P-type carriers in tetragonal Bi2O2Se (I4/mmm) was studied in HSE06 + SOC, where its S at carrier concentration 1e+18 cm⁻³ and T = 900 K equals 195 uV/K, its S at carrier concentration 1e+19 cm⁻³ and T = 900 K equals 560 uV/K, its S at carrier concentration 1e+20 cm⁻³ and T = 900 K equals 379 uV/K and its S at carrier concentration 1e+21 cm⁻³ and T = 900 K equals 197 uV/K.
N-type carriers in 2H-ScCuO2 (P63/mmc) was studied in HSE06 + SOC, where its S at carrier concentration 1e+18 cm⁻³ and T = 900 K equals -752 uV/K, its S at carrier concentration 1e+19 cm⁻³ and T = 900 K equals -554 uV/K, its S at carrier concentration 1e+20 cm⁻³ and T = 900 K equals -359 uV/K and its S at carrier concentration 1e+21 cm⁻³ and T = 900 K equals -181 uV/K.
Within HSE06 + SOC, n-type carriers in orthorhombic Zn2TiO4 (zinc titanium oxide) (Imma) is found to have a S at carrier concentration 1e+18 cm⁻³ and T = 900 K of -681 uV/K, a S at carrier concentration 1e+19 cm⁻³ and T = 900 K of -483 uV/K, a S at carrier concentration 1e+20 cm⁻³ and T = 900 K of -291 uV/K and a S at carrier concentration 1e+21 cm⁻³ and T = 900 K of -130 uV/K.
P-type carriers in monoclinic KSe3 (potassium selenide) (C2) was studied in HSE06 + SOC, where its S at carrier concentration 1e+18 cm⁻³ and T = 900 K equals 614 uV/K, its S at carrier concentration 1e+19 cm⁻³ and T = 900 K equals 448 uV/K, its S at carrier concentration 1e+20 cm⁻³ and T = 900 K equals 258 uV/K and its S at carrier concentration 1e+21 cm⁻³ and T = 900 K equals 105 uV/K.
Within r²SCAN + SOC, n-type carriers in monoclinic SbO5As (C2/c) is found to have a S at carrier concentration 1e+18 cm⁻³ and T = 900 K of -532 uV/K, a S at carrier concentration 1e+19 cm⁻³ and T = 900 K of -336 uV/K and a S at carrier concentration 1e+20 cm⁻³ and T = 900 K of -155 uV/K.
Within r²SCAN + SOC, p-type carriers in monoclinic BaAs2P (C2/m) (remark: The undoped crystal's own electrons and holes change the coefficient by 10 μV/K or more up to 10¹⁸ per cm³ at 600 K and up to 10¹⁹ at 900 K, and the second set's often at heavier doping and lower temperature too. Those values, of which some even have their sign reversed, hang on the gap, and on giving electrons and holes the same relaxation time. r2SCAN usually makes a gap too narrow. HSE06 gives these bands a gap of 0.91 eV) is found to have a S at carrier concentration 1e+18 cm⁻³ and T = 900 K of -64 uV/K, a S at carrier concentration 1e+19 cm⁻³ and T = 900 K of 365 uV/K, a S at carrier concentration 1e+20 cm⁻³ and T = 900 K of 266 uV/K and a S at carrier concentration 1e+21 cm⁻³ and T = 900 K of 115 uV/K.
Within r²SCAN + SOC, p-type carriers in monoclinic Li2HfO3 (lithium hafnium oxide) (C2/c) is found to have a S at carrier concentration 1e+18 cm⁻³ and T = 900 K of 846 uV/K, a S at carrier concentration 1e+19 cm⁻³ and T = 900 K of 648 uV/K, a S at carrier concentration 1e+20 cm⁻³ and T = 900 K of 451 uV/K and a S at carrier concentration 1e+21 cm⁻³ and T = 900 K of 262 uV/K.
Within r²SCAN + SOC, p-type carriers in Bi2Cs3Br9 perovskite is found to have a S at carrier concentration 1e+18 cm⁻³ and T = 900 K of 683 uV/K, a S at carrier concentration 1e+19 cm⁻³ and T = 900 K of 485 uV/K, a S at carrier concentration 1e+20 cm⁻³ and T = 900 K of 286 uV/K and a S at carrier concentration 1e+21 cm⁻³ and T = 900 K of 80 uV/K.